First-principles data

According to r²SCAN+rVV10, the (001) surface of ZnSb4(NH3)6S7 (space group #2) (atoms: as cut) has a surface ionization energy (IE) calculated with a semilocal XC functional of 5.79 eV and a surface semi-local DFT electron affinity (EA) of 3.74 eV.